DFT results

| crystal | symmetry | functional | result |
|---|---|---|---|
| C9H8Br2O3 | P21 | r2SCAN+rVV10 shifted to the HSE06 gap | index of refraction along a at a wavelength of 589 nm 1.65; n(589 nm, E ⊥ ab) 1.82; n (E ∥ b, λ = 589 nm) 2.04 |
| monoclinic C21H17NO | P2_1 | r2SCAN+rVV10 shifted to the HSE06 gap | index of refraction at 589 nm along a principal axis tilted 24° from a 1.77; n (E ∥ b, λ = 589 nm) 1.93; refractive index (589 nm, 23° from c) 2.11 |
| K3Nb2S11 | C2/c | r2SCAN+rVV10 shifted to the HSE06 gap | refractive index (589 nm, 29° from c) 2.49; n (E ∥ b, λ = 589 nm) 2.49; index of refraction at 589 nm along a principal axis tilted 18° from a 2.70 |
| orthorhombic CsGdMgS3 | Cmcm | r2SCAN+rVV10 shifted to the HSE06 gap | index of refraction along a at a wavelength of 589 nm 2.21; n (E ∥ b, λ = 589 nm) 2.10; refractive index along the c axis at 589 nm 2.17 |